Computed values

Sc$_{6}$PTe$_{5}$ in C2/m was studied in r2SCAN, where its energy above the convex hull equals 13 meV atom⁻¹, its E$_{coh}$ per atom equals 4.66 eV/atom, its electronic density of states at the Fermi level N(E$_{F}$) equals 0.54 per eV per atom, its bare Sommerfeld coefficient equals 15.2 mJ/(mol K²), its density ρ equals 5.29 g cm⁻³ and its formation energy per atom including spin-orbit coupling equals -1.412 eV/atom.
Sr2Ir3PtGe4 in P-4m2 was studied in r2SCAN, where its energy above the convex hull equals 78 meV atom⁻¹, its E$_{coh}$ per atom equals 5.29 eV/atom, its electronic density of states at the Fermi level N(E$_{F}$) equals 0.57 per eV per atom, its bare Sommerfeld coefficient equals 13.4 mJ/(mol K²), its density ρ equals 10.86 g cm⁻³ and its formation energy per atom including spin-orbit coupling equals -0.663 eV/atom.
Within r2SCAN, Tm4Zn5Ge6 in Cmc21 is found to have an energy above the convex hull of 0.0 meV atom⁻¹, an electronic density of states at the Fermi level N(E$_{F}$) of 0.07 per eV per atom, a bare Sommerfeld coefficient of 2.6 mJ/(mol K²) and a density ρ of 8.29 g cm⁻³.
Within r2SCAN+rVV10, trigonal Ce₂AsBr₂ in P3̄m1, No. 164 is found to have an energy above the convex hull of 0.0 meV atom⁻¹, an E$_{coh}$ per atom of 4.88 eV/atom, an electronic density of states at the Fermi level N(E$_{F}$) of 0.42 per eV per atom, a bare Sommerfeld coefficient of 5.00 mJ/(mol K²) and a density ρ of 5.45 g cm⁻³.
Within r2SCAN+rVV10, U$_{3}$NbSb$_{5}$ in P6$_{3}$/mcm is found to have an energy above the convex hull of 0.0 meV atom⁻¹, an E$_{coh}$ per atom of 4.89 eV/atom, an electronic density of states at the Fermi level N(E$_{F}$) of 0.60 per eV per atom, a bare Sommerfeld coefficient of 12.78 mJ/(mol K²), a density ρ of 10.37 g cm⁻³ and a formation energy per atom including spin-orbit coupling of -0.583 eV/atom.
LaNiSb in I4$_{1}$md was studied in r2SCAN, where its energy above the convex hull equals 70 meV atom⁻¹, its E$_{coh}$ per atom equals 4.66 eV/atom, its electronic density of states at the Fermi level N(E$_{F}$) equals 0.55 per eV per atom, its bare Sommerfeld coefficient equals 3.90 mJ/(mol K²), its density ρ equals 7.40 g cm⁻³ and its formation energy per atom including spin-orbit coupling equals -0.954 eV/atom.
FeCo$_{6}$Rh in Amm2 was studied in r2SCAN, where its energy above the convex hull equals 54 meV atom⁻¹, its E$_{coh}$ per atom equals 4.82 eV/atom, its electronic density of states at the Fermi level N(E$_{F}$) equals 0.60 per eV per atom, its bare Sommerfeld coefficient equals 11.36 mJ/(mol K²) and its density ρ equals 9.25 g cm⁻³.
ScTi$_{3}$Ga$_{4}$ in Pmma was studied in r2SCAN, where its energy above the convex hull equals 65 meV atom⁻¹, its E$_{coh}$ per atom equals 4.18 eV/atom, its electronic density of states at the Fermi level N(E$_{F}$) equals 0.47 per eV per atom, its bare Sommerfeld coefficient equals 8.88 mJ/(mol K²) and its density ρ equals 5.95 g cm⁻³.